Computed values

| compound | system | theory | surface energy per unit area [J m-2] | experimental value |
|---|---|---|---|---|
| rocksalt cadmium(II) oxide(001) surface | slab thickness = 7.1 Å | DFT (PBEsol) | 0.7 | CdO (Fm-3m): mean surface energy = 0.5 J/m² (rough surface enthalpy from heat of dissolution of powder, heat of solution calorimetry) |